Calculated properties

compound & symmetry & functional & Fermi-level density of states [per eV per atom] \\
\hline
orthorhombic CaScNi10 & Pmmm & DFT-r2SCAN & 0.76 \\